First-principles data

r2SCAN meta-GGA run on Mg2HfIn3 (space group Cmmm) finished: energy above hull = 8 meV/atom, cohesive energy = 3.02 eV/atom, states at Fermi level = 0.31 per eV per atom, unenhanced Sommerfeld coefficient = 4.38 mJ/(mol K²), density = 7.36 g/cm³, formation energy with spin-orbit coupling = -0.193 eV/atom
r2SCAN meta-GGA run on pyrochlore yttrium ruthenate (Y2Ru2O7) finished: vibrational entropy (50 K) = 10 J/(mol K), vibrational entropy (100 K) = 45 J/(mol K), vibrational entropy (200 K) = 130 J/(mol K), vibrational entropy (298 K) = 205 J/(mol K), vibrational entropy (600 K) = 371 J/(mol K), vibrational entropy (1000 K) = 505 J/(mol K)